Computed values

We ran r2SCAN on Be2F8HgK in C2/m and found that its absolute local spin moment on Hg including SOC is 0.30 μB. When MgPbS3Sn in Imm2 is calculated with AM05, the wavenumber of the lowest-lying optical phonon at the Brillouin zone centre (negative if imaginary) is -38.72 cm-1. We ran r2SCAN on WRhPt6 in I4/mmm and found that its average Bader volume of W is 12.2 Å3, its average Bader volume of Rh is 13.3 Å3 and its average Bader volume of Pt is 15.9 Å3. We ran r²SCAN+rVV10 on NdSe4SmTl2 in P2/m (remark: 4f levels left out) and found that its ΔE_hull is 1 meV atom⁻¹, its density ρ is 7.06 g cm⁻³ and its formation energy with SOC is -1.557 eV/atom. When MnP5Si in Cm is calculated with r²SCAN, of the electrons alone, at long wavelengths, the optical birefringence is 0.093 and the RI is 4.057. When CsScSeTe in R3m is calculated with r²SCAN+rVV10, the ΔE_hull is 20 meV atom⁻¹, the cohesion energy is 4.21 eV/atom, the density ρ is 5.00 g cm⁻³ and the formation energy with SOC is -1.652 eV/atom. When Ba2PtAmO6 in C2/m is calculated with r²SCAN shifted to the HSE06 gap, the 589 nm refractive index for polarization 33° off the c-axis is 2.64, the refractive index at 589 nm for light polarized at 13° to a is 2.79 and the refractive index nb at 589 nm is 2.80. When Sn on Cd's site in CdSnF6 in R-3 is calculated with HSE06 (remark: further charges may be stable), the transition level (+2/0) above Ev is 4.08 eV and the transition level (+2/0) below Ec is 2.18 eV. We ran r2SCAN on tungsten incorporated on the gallium site in amorphous indium-gallium-zinc-oxygen (14.3 at.% In, 14.3 at.% Ga, 14.3 at.% Zn and 57.1 at.% O) (average over sites) (remark: the same calculation in HSE06 failed its lab check; a learned potential made the glass; only 3 of 6 sites gave a value) and found that its double donor level (+2/+1) above Ev is 1.65 eV. We ran PBEsol on Ag2FeSc6 in Amm2 (under biaxial strain of -0.8% in the (010) plane) and found that its lattice parameter a is 3.466 Å, its length of lattice vector b is 14.01 Å, its cell parameter along the c axis is 7.410 Å, its density ρ is 4.998 g cm⁻³, its mean NN distance is 2.688 Å and its d_min(Fe–first shell) is 2.528 Å. When Au2O6Ru in C2/m is calculated with r2SCAN, the V/N is 18.1 Å³/atom. When CdVO3Cl in Pnma is calculated with HSE06, the calculated band gap is 4.04 eV.